Simulation summary

formula	space group	functional	result
SnSi$_7$	Cmm2	SCAN+rVV10	conventional cell volume 362.0 Å³; number of formula units Z 2
AuLiClI	Pmm2	PBE+D3(BJ)	conventional cell volume 104.7 Å³; number of atoms in the cell 4; volume per atom 26.17 Å³